Calculated properties

## InGaSbSe2 in R-3m
r2SCAN+rVV10 results
unit cell volume (hexagonal axes, 30 atoms): 865.2 Å³

## Pb2MgTeO6 in Fm-3m
r²SCAN results
unit cell volume: 509.2 Å³
number of atoms in the cell: 40
volume per atom: 12.73 Å³